Simulation summary

Formula & Space group & Functional & Shear modulus of elasticity [GPa] & Elastic modulus (E) [GPa] \\
\hline
Fe3GdSi2 & P6/mmm, No. 191 & DFT-r2SCAN & 79 & 198 \\